Computed values

compound; symmetry; system; functional; remark; extinction coefficient at 589 nm
Cd3PbS3Se; P4/mmm, no. 123; with the lattice vectors of Cd3HgS3Se; DFT-r2SCAN; doubtful; 0.546
Ga4AlP2As3; Imm2, no. 44; -; DFT-HSE06; doubtful; 0.006
orthorhombic GeS; Pnma; +5.4% shear strain between [010] and [001]; r2SCAN+rVV10; doubtful; 0.420